{"compound": "tetragonal Ni5InSb", "space_group": "P4/mmm", "method": "r2SCAN", "mean atoms-in-molecules (AIM) basin volume for Ni [Å3]": 12.7, "mean atoms-in-molecules (AIM) basin volume for In [Å3]": 14.2, "mean atoms-in-molecules (AIM) basin volume for Sb [Å3]": 19.7}
{"compound": "monoclinic Au5Zn", "space_group": "C2/m", "method": "r2SCAN", "mean atoms-in-molecules (AIM) basin volume for Au [Å3]": 18.1, "mean atoms-in-molecules (AIM) basin volume for Zn [Å3]": 11.7}
{"compound": "triclinic C22H24CoN4O8", "space_group": "P-1", "method": "r2SCAN+rVV10", "mean atoms-in-molecules (AIM) basin volume for N [Å3]": 12.4, "mean atoms-in-molecules (AIM) basin volume for H [Å3]": 4.7, "mean atoms-in-molecules (AIM) basin volume for Co [Å3]": 9.3, "mean atoms-in-molecules (AIM) basin volume for C [Å3]": 10.1, "mean atoms-in-molecules (AIM) basin volume for O [Å3]": 17.1}
{"compound": "hexagonal Mg9Si5", "space_group": "P63/m", "method": "r2SCAN", "mean atoms-in-molecules (AIM) basin volume for Mg [Å3]": 6.9, "mean atoms-in-molecules (AIM) basin volume for Si [Å3]": 41.9}
{"compound": "monoclinic ordered MnNiGe0.25Si0.75", "space_group": "Pm", "method": "r2SCAN", "mean atoms-in-molecules (AIM) basin volume for Mn [Å3]": 11.0, "mean atoms-in-molecules (AIM) basin volume for Ni [Å3]": 12.3, "mean atoms-in-molecules (AIM) basin volume for Ge [Å3]": 15.0, "mean atoms-in-molecules (AIM) basin volume for Si [Å3]": 13.0}
{"compound": "rhombohedral Sc4Co2Ag", "space_group": "R-3m", "method": "r2SCAN", "mean atoms-in-molecules (AIM) basin volume for Sc [Å3]": 12.6, "mean atoms-in-molecules (AIM) basin volume for Co [Å3]": 27.1, "mean atoms-in-molecules (AIM) basin volume for Ag [Å3]": 23.9}
{"compound": "monoclinic Ba6Sc2Ga4O15", "space_group": "P2/c", "method": "r2SCAN", "mean atoms-in-molecules (AIM) basin volume for Ba [Å3]": 23.2, "mean atoms-in-molecules (AIM) basin volume for Sc [Å3]": 8.5, "mean atoms-in-molecules (AIM) basin volume for Ga [Å3]": 9.0, "mean atoms-in-molecules (AIM) basin volume for O [Å3]": 15.0}
{"compound": "triclinic Ni2Mn3Sb(PO4)6", "space_group": "P1", "method": "r2SCAN+U", "mean atoms-in-molecules (AIM) basin volume for Ni [Å3]": 10.5, "mean atoms-in-molecules (AIM) basin volume for Mn [Å3]": 7.7, "mean atoms-in-molecules (AIM) basin volume for Sb [Å3]": 8.7, "mean atoms-in-molecules (AIM) basin volume for P [Å3]": 2.8, "mean atoms-in-molecules (AIM) basin volume for O [Å3]": 15.0}
{"compound": "tetragonal (NH4)3KCu2Cl8·4H2O", "space_group": "P-4", "method": "r2SCAN+U+rVV10", "mean atoms-in-molecules (AIM) basin volume for K [Å3]": 20.9, "mean atoms-in-molecules (AIM) basin volume for Cu [Å3]": 10.4, "mean atoms-in-molecules (AIM) basin volume for O [Å3]": 16.6, "mean atoms-in-molecules (AIM) basin volume for N [Å3]": 14.6, "mean atoms-in-molecules (AIM) basin volume for H [Å3]": 2.4, "mean atoms-in-molecules (AIM) basin volume for Cl [Å3]": 29.7}
{"compound": "rhombohedral V3Ru2Ga2", "space_group": "R-3m", "method": "r2SCAN", "mean atoms-in-molecules (AIM) basin volume for V [Å3]": 10.8, "mean atoms-in-molecules (AIM) basin volume for Ru [Å3]": 17.9, "mean atoms-in-molecules (AIM) basin volume for Ga [Å3]": 13.3}
{"compound": "tetragonal TiCu4ZnIn2", "space_group": "P4/mmm", "method": "r2SCAN", "mean atoms-in-molecules (AIM) basin volume for Ti [Å3]": 11.2, "mean atoms-in-molecules (AIM) basin volume for Cu [Å3]": 14.6, "mean atoms-in-molecules (AIM) basin volume for Zn [Å3]": 13.4, "mean atoms-in-molecules (AIM) basin volume for In [Å3]": 17.9}
{"compound": "monoclinic Na3Np2HfS6", "space_group": "C2/m", "method": "r2SCAN", "mean atoms-in-molecules (AIM) basin volume for Na [Å3]": 9.2, "mean atoms-in-molecules (AIM) basin volume for Np [Å3]": 21.0, "mean atoms-in-molecules (AIM) basin volume for Hf [Å3]": 13.2, "mean atoms-in-molecules (AIM) basin volume for S [Å3]": 30.7}
{"compound": "monoclinic ordered Rb1.5Na0.5AuAs", "space_group": "Pm", "method": "r2SCAN+rVV10", "mean atoms-in-molecules (AIM) basin volume for Rb [Å3]": 28.0, "mean atoms-in-molecules (AIM) basin volume for Na [Å3]": 12.6, "mean atoms-in-molecules (AIM) basin volume for Au [Å3]": 32.0, "mean atoms-in-molecules (AIM) basin volume for As [Å3]": 39.3}
{"compound": "orthorhombic Ca2FeRh2", "space_group": "Immm", "method": "r2SCAN", "mean atoms-in-molecules (AIM) basin volume for Ca [Å3]": 13.9, "mean atoms-in-molecules (AIM) basin volume for Fe [Å3]": 18.5, "mean atoms-in-molecules (AIM) basin volume for Rh [Å3]": 26.7}
{"compound": "FePO4", "space_group": "P6422", "method": "r2SCAN+U", "mean atoms-in-molecules (AIM) basin volume for Fe [Å3]": 10.0, "mean atoms-in-molecules (AIM) basin volume for P [Å3]": 2.8, "mean atoms-in-molecules (AIM) basin volume for O [Å3]": 19.7}
{"compound": "tetragonal Hf3TaRh2", "space_group": "P4/mmm", "method": "r2SCAN", "mean atoms-in-molecules (AIM) basin volume for Hf [Å3]": 14.4, "mean atoms-in-molecules (AIM) basin volume for Ta [Å3]": 22.4, "mean atoms-in-molecules (AIM) basin volume for Rh [Å3]": 21.3}
{"compound": "trigonal NaCoIO6", "space_group": "P312", "method": "r2SCAN", "mean atoms-in-molecules (AIM) basin volume for Na [Å3]": 8.6, "mean atoms-in-molecules (AIM) basin volume for Co [Å3]": 6.7, "mean atoms-in-molecules (AIM) basin volume for I [Å3]": 8.8, "mean atoms-in-molecules (AIM) basin volume for O [Å3]": 14.3}
{"compound": "tetragonal LaPdAgSn2", "space_group": "I-4m2", "method": "r2SCAN", "mean atoms-in-molecules (AIM) basin volume for La [Å3]": 24.7, "mean atoms-in-molecules (AIM) basin volume for Pd [Å3]": 22.8, "mean atoms-in-molecules (AIM) basin volume for Ag [Å3]": 21.4, "mean atoms-in-molecules (AIM) basin volume for Sn [Å3]": 25.1}
{"compound": "orthorhombic SrAgZn2In", "space_group": "Imm2", "method": "r2SCAN", "mean atoms-in-molecules (AIM) basin volume for Sr [Å3]": 20.1, "mean atoms-in-molecules (AIM) basin volume for Ag [Å3]": 26.5, "mean atoms-in-molecules (AIM) basin volume for Zn [Å3]": 20.7, "mean atoms-in-molecules (AIM) basin volume for In [Å3]": 25.3}
{"compound": "monoclinic Ca2NiIrO6", "space_group": "C2/m", "method": "r2SCAN+U", "mean atoms-in-molecules (AIM) basin volume for Ca [Å3]": 11.6, "mean atoms-in-molecules (AIM) basin volume for Ni [Å3]": 8.3, "mean atoms-in-molecules (AIM) basin volume for Ir [Å3]": 10.4, "mean atoms-in-molecules (AIM) basin volume for O [Å3]": 12.1}
{"compound": "BaFe2(PO4)2", "space_group": "P3121", "method": "r2SCAN+U", "mean atoms-in-molecules (AIM) basin volume for Ba [Å3]": 25.6, "mean atoms-in-molecules (AIM) basin volume for Fe [Å3]": 12.3, "mean atoms-in-molecules (AIM) basin volume for P [Å3]": 2.8, "mean atoms-in-molecules (AIM) basin volume for O [Å3]": 16.8}
{"compound": "monoclinic Ca5Au6Ga4", "space_group": "Cm", "method": "r2SCAN", "mean atoms-in-molecules (AIM) basin volume for Ca [Å3]": 13.8, "mean atoms-in-molecules (AIM) basin volume for Au [Å3]": 28.9, "mean atoms-in-molecules (AIM) basin volume for Ga [Å3]": 20.2}
{"compound": "monoclinic Pd8Ge2Bi", "space_group": "C2/m", "method": "r2SCAN", "mean atoms-in-molecules (AIM) basin volume for Pd [Å3]": 16.5, "mean atoms-in-molecules (AIM) basin volume for Ge [Å3]": 12.2, "mean atoms-in-molecules (AIM) basin volume for Bi [Å3]": 20.7}
{"compound": "orthorhombic dicobalt carbide", "space_group": "Pnnm", "method": "r2SCAN", "mean atoms-in-molecules (AIM) basin volume for Co [Å3]": 9.5, "mean atoms-in-molecules (AIM) basin volume for C [Å3]": 7.9}